## cesium thallium plutonium chloride CsTlPu2Cl8 [P2/m]
r²SCAN+U results
M_tot: 0.00 μB per formula unit

## lead iron niobium oxide Pb2FeNbO6 [Fm-3m]
PBEsol results
remark: not the ground state
magnetic moment per formula unit: 4.83 μB

## vanadium tungsten oxide V7WO16 [Cm]
r²SCAN+U results
magnetic moment: 9.00 μB/formula unit

## cerium nickel germanide CeNiGe [I41md]
r2SCAN results
magnetic moment: 0.8 μB per formula unit